Calculated properties

formula  system  theory  remark  formation energy ΔEf with the Fermi level at the center of the bandgap [eV]
marrite (AgPbAsS3)  Vac_Pb, in the growth that favours it most  r²SCAN with HSE06 band edges  further charges may be stable  0.09